## Zr$_{2}$Pt$_{2}$SnGe in Pm
r2SCAN results
electrons per atom (filled shells, Sn 5p): 3.0
band centre from the valence band top (filled shells, Sn 5p): -2.68 eV
electrons per atom (filled shells, Ge 4s): 1.5
band centre from the valence band top (filled shells, Ge 4s): -8.54 eV
electrons per atom (filled shells, Ge 4p): 3.1
band centre from the valence band top (filled shells, Ge 4p): -2.70 eV

## V$_{2}$Fe$_{4}$GeSi in P4/mmm
r2SCAN results
remark: metallic, and in good metals electrons carry most of the heat
bulk over shear modulus: 1.66
longitudinal sound speed: 6.75 km/s
transverse sound speed: 3.90 km/s
mean sound speed: 4.33 km/s
Debye temperature: 571 K
minimum lattice thermal conductivity: 1.6 W/(m K)

## SnGe$_{3}$Se$_{3}$Te in Pm, under biaxial strain of -1.2% in the (001) plane
r2SCAN results
hole mass (harmonic mean over directions): 0.353 m_e

## CaYPt$_{2}$ in Amm2
r2SCAN results
wavelength (dip in reflectance): 460 nm
reflectance (dip in reflectance): 47 %

## La$_{2}$NiRhSn$_{4}$ in Amm2
r2SCAN results
mean Bader charge (La): 1.51 e
mean Bader charge (Ni): -0.65 e
mean Bader charge (Rh): -1.14 e
mean Bader charge (Sn): -0.30 e

## Ba$_{2}$Pd$_{6}$GaSb in R$\bar{3}$m
r2SCAN results
field gradient Vzz (Ba): -5.40 ×10²¹ V/m²
field gradient's asymmetry (Ba): 0.00
quadrupole coupling size (Ba): 30.8 MHz
highest NQR line (Ba): 15.4 MHz
field gradient Vzz (Pd): -10.5 ×10²¹ V/m²
field gradient's asymmetry (Pd): 0.76

## BaAg$_{2}$GaGe in I$\bar{4}$m2
PET-MAD-S 1.6 (machine-learned potential) results
shear modulus (Hill average): 18.99 GPa
Young's modulus (Hill average): 50.79 GPa
elastic constant C11: 88.85 GPa
elastic constant C12: 22.93 GPa
elastic constant C13: 42.39 GPa
elastic constant C33: 75.08 GPa

## CsCuRhCl6 in C2
r2SCAN+rVV10 results
nearest neighbours (Cu–Cl): 2.32 Å
nearest neighbours (Rh–Cl): 2.33 Å
nearest neighbours (Cs–Cl): 3.39 Å